Simulation summary

Q: What does r²SCAN+rVV10 give for C16H24AgKN4O12 [I4/m]?
A: The energy above hull is 162 meV/atom, the cohesive energy is 4.66 eV/atom and the density is 1.93 g/cm³.

Task: estimate the r²SCAN+rVV10 with HSE06 band edges result for V_{Li} in chalcopyrite LiAlTe2 (remark: further charges may be stable).
Answer: transition level above valence band (0/-1) 0.65 eV and transition level below conduction band (0/-1) 2.44 eV

Task: estimate the r²SCAN+rVV10 result for PuO2(NO3) [Imm2].
Answer: mean Bader basin volume (Pu) 16.2 Å³, mean Bader basin volume (N) 5.0 Å³ and mean Bader basin volume (O) 15.3 Å³

Task: estimate the r²SCAN result for a dilute P solute in hexagonal Mn3Sn [P6_3/mmc] (remark: it replaces Mn).
Answer: heat of solution at saturation 1.47 eV and change of volume 2.2 Å³ per solute atom

Q: What does r²SCAN give for Dy5Rh2O12 (dysprosium rhodium oxide) [C2/m] (remark: 4f levels left out)?
A: The net moment without 4f moments is 3 μB per formula unit, the magnetisation without 4f moments is 0.14 T and the spin polarisation at Fermi level percent without 4f moments is -100.

Task: estimate the LDA result for SrAg2Se2 [P-3m1].
Answer: lowest optical phonon at the zone centre (negative if imaginary) 58.53 cm⁻¹

Task: estimate the r²SCAN result for ScNiRuZn [F-43m].
Answer: calculated band gap 0.00 eV

Q: What does BEEF-vdW give for Y4AgAl3 intermetallic [Pmm2]?
A: The calculated band gap is 0.00 eV.

Q: What does r²SCAN give for Ca2CoIr3Ga4 intermetallic [P-4m2]?
A: The states at the Fermi level per eV per atom of its element (Ca 3d) is 0.24, the states at the Fermi level per eV per atom of its element (Co 3d) is 0.86, the states at the Fermi level per eV per atom of its element (Ir 5d) is 0.43, the states at the Fermi level per eV per atom of its element (Ga 4s) is 0.056 and the states at the Fermi level per eV per atom of its element (Ga 4p) is 0.37.

Task: estimate the r²SCAN result for Heusler MgNi2In(100) (terminated by a half-occupied layer of Ni, with MgIn beneath).
Answer: surface energy 1.78 J/m²

Task: estimate the r²SCAN result for SrZn2In3 [C2/m].
Answer: unscreened plasma energy of free electrons 4.31 eV, least unscreened plasma energy over polarisations 2.41 eV, lowest plasmon 11.16 eV, plasmonic quality −ε1/ε2 at 633 nm 0.35, sunlight absorbed by an opaque piece 31 % and daylight through a 10 nm film 17 %

Q: What does BEEF-vdW give for Fe2CoSn intermetallic [F-43m] (remark: without LO-TO splitting)?
A: The top optical phonon is 238 cm⁻¹.

Q: What does r²SCAN give for RhCuAuZn intermetallic [Pmmm]?
A: The resistivity times mean free path along worst axis is 10.9 ×10⁻¹⁶ Ω m².

Task: estimate the r²SCAN result for Ce3Pa2PuP6 [C2/m].
Answer: nearest neighbours (Pa–P) 2.81 Å, nearest neighbours (Pu–P) 2.87 Å and nearest neighbours (Ce–P) 2.92 Å

Task: estimate the HSE06 result for Cs3Zr2P5S18 [Cc].
Answer: calculated band gap 2.91 eV

Q: What does r²SCAN give for NiRhPd intermetallic [Pmm2]?
A: The magnetisation is 0.56 T and the spin polarisation at Fermi level is -17 %.